First-principles data

According to r2SCAN meta-GGA, Hf6Hg2Se [P-62m] has a formation enthalpy of -0.3 eV atom⁻¹.

At the DFT (PBEsol) level, BaIr2Al9 [P6/mmm, #191] shows a minimum eigenvalue of the electron-phonon resistivity tensor ρ_e-ph at 300 K of 15.95 μΩ cm, a maximum-to-minimum directional resistivity ratio of 1.82, a phonon contribution to the electrical resistivity at 77 K (Ziman formula) of 3.62 μΩ cm, a temperature coefficient of the phonon-limited resistivity at 300 K of 0.37 % per K, an electron mean free time in the Drude model at 300 K of 21.3 fs and a ħω_p (PBEsol) of 3.18 eV.